Values from experiment

By experiment, one obtains for Fe (low temperature) a Sommerfeld coefficient of 5 mJ/(mol K²). Measurements on In (low-temperature linear term, rough value) yield a Sommerfeld coefficient of 1.8 mJ/(mol K²). By experiment, one obtains for NbC0.479 (powder, pressed powder heated in He at 1700 C) a Sommerfeld coefficient of 1.6 mJ/(mol K²). By experiment, one obtains for CeCu2Si2 (normal state, low-temperature limit, approximate) a Sommerfeld coefficient of 1000 mJ/(mol K²).